Computed values

Formula & Symmetry & Theory & Remark & Static dielectric constant \\
\hline
Ca3P6O6N8 & P-3, #147 & r2SCAN & - & 29.3 \\
Li2TlAsO4 & I-42m, #121 & PBEsol & - & 12.6 \\
BaBi(SeO3)2Cl & Cmc21, #36 & r2SCAN & - & 21.8 \\
Ba5Y8Mn4O21 & I4/m & r2SCAN+U and HSE06 & - & 19.2 \\
Li-natrolite (Li2Al2Si3O10·2H2O) & - & r2SCAN & - & 6.1 \\
RbAlTe2 & C2/c, #15 & PBEsol & - & 9.8 \\
Mg2SeTe & R-3m, #166 & PBEsol & - & 20.5 \\
zinc dichloride (ZnCl2) & P42/nmc, #137 & r2SCAN and r2SCAN+rVV10 & - & 5.9 \\
KB2BiO6 & R-3, #148 & r2SCAN & - & 7.9 \\
lithium chromate(V) (Li3CrO4) & P212121, #19 & r2SCAN+U and HSE06 & - & 7.3 \\
CsRb2Ag3AsP & R3m, #160 & PBEsol & doubtful & 12.3 \\
TlSbF4 & P21/c & r2SCAN & - & 17.9 \\
CaAl2As2O7 & R32, #155 & r2SCAN & - & 7.0 \\
La3ONSe2 & C2/m & r2SCAN & - & 19.6 \\
lithium cobalt(II) phosphate (LiCoPO4) & C2/c, #15 & r2SCAN+U and HSE06 & - & 9.3 \\
Mg3GeS4 & I-42m, #121 & r2SCAN & - & 10.3 \\